Simulation summary

## Rh13Ag3In14 [P-3m1], gap: HSE06, wavelength: 193, period: 100, width: 30, height: 150
r2SCAN, with independent particles results
film refractive index at 193 nm: 2.29
extinction coefficient κ of the film at a wavelength of 193 nm: 1.91